Calculated properties

Crystal; Space group; Theory; Unit cell volume (Z = 1) [Å³]; Volume per atom [Å³]
ScSiO2(PO4); P1; r2SCAN meta-GGA; 131.8; 14.64